At the OFR2 level, Ga4Zr3HfSb4 (I4mm) shows a cell volume (24 atoms) of 508.4 Å³.
At the DFT-PBEsol level, Ta2NbB6 (R-3m) shows a volume of the unit cell (hexagonal axes, 27 atoms) of 244.8 Å³.
According to optB86b-vdW, HfZrMg10 (C2/m) has a unit cell volume of 526.3 Å³, a number of formula units Z of 2 and a volume per atom of 21.93 Å³.
According to DFT-HSE06, AuCa2N (R-3m) has a conventional cell volume (hexagonal axes, 12 atoms) of 247.1 Å³.
At the r2SCAN+U level, CoNiTl2Cl6 (Pmma) shows a unit cell volume of 462.0 Å³ and a number of formula units Z of 2.
According to DFT-PBE, TaNbC2 (P-6) has a unit cell volume of 147.2 Å³, a number of formula units Z of 3 and a volume per atom of 12.27 Å³.
According to SevenNet-l3i5 (machine-learned potential), NbSc2CaO6 (R32) has a conventional cell volume (hexagonal axes, 30 atoms) of 382.5 Å³ and a volume per atom of 12.75 Å³.
According to optB88-vdW, SnGeIn2Te5 (R3m) has a unit cell volume (hexagonal axes) of 878.9 Å³, a number of atoms in the cell of 27 and a volume per atom of 32.55 Å³.
At the DFT-r2SCAN level, Ta5CoNb2 (Imm2) shows a conventional cell volume of 272.2 Å³ and a number of atoms in the cell of 16.
According to PET-OMAD-S (machine-learned potential), InAlTe2 (P4/mmm) has a volume of the unit cell of 106.8 Å³ and a number of atoms in the cell of 4.
At the PET-MAD-S 1.6 (machine-learned potential) level, ZnCd3S2Te2 (R3m) shows a conventional cell volume (hexagonal axes) of 681.8 Å³ and a number of atoms in the cell of 24.
According to MACE-MPA-0 (machine-learned potential), Al3InP2Sb2 (Cmm2) has a unit cell volume of 418.4 Å³ and a number of formula units Z of 2.